Within r2SCAN, KSbO3 (space group P-31m) is found to have a total magnetic moment per formula unit of 0.00 μB.